[GGA-PBEsol] lithium nitrate (LiNO3) [R-3c, rhombohedral]: lowest optical-branch frequency at the BZ center (negative for an imaginary mode) = 132.5 cm⁻¹
[GGA-PBEsol] gallium antimonide (GaSb): average volume per atom = 28.5 Å³ per atom
[a learned potential, on a structure that the potential relaxed and DFT didn't] KTi2Se3 [P-3m1, trigonal]: volume after relaxation with a machine-learning interatomic potential instead of DFT = 21.44 Å³ per atom, energy of formation ΔEf from a machine-learned interatomic potential at the geometry optimized with that potential rather than DFT = -1.263 eV per atom, ΔE_MLIP vs. competing phases (MLIP-relaxed, not DFT-relaxed) = 97 meV per atom
[the study of a defect (r2SCAN+rVV10, against HSE06's band edges)] LiZn2AlTe4 [Pnma, orthorhombic], antimony-on-tellurium substitution: E_f(defect) at EF = (EV + EC)/2 for the most favorable chemical potentials = 0.50 eV, acceptor-related emission peak energy = 0.69 eV, classical capture barrier height in the configuration coordinate diagram = 0.18 eV